AlCu$_{12}$Ti$_{3}$ in Fmm2, orthorhombic; r2SCAN; average distance between Al and its 12 nearest neighbours: 2.597 angstrom